* amorphous Sc<sub>2</sub>O<sub>3</sub>-doped ZrO<sub>2</sub> (7.5 mol% Sc<sub>2</sub>O<sub>3</sub>): r2SCAN (remark: a learned potential made the glass) zero-frequency dielectric constant 23.251
* amorphous Si84Ca16 oxide: r2SCAN (remark: a learned potential made the glass) zero-frequency dielectric constant 5.154
* amorphous Ta89Nb11 oxide: r2SCAN (remark: a learned potential made the glass) zero-frequency dielectric constant 19.364
* amorphous Zn55In37Sn8 oxide: r2SCAN (remark: a learned potential made the glass) zero-frequency dielectric constant 13.606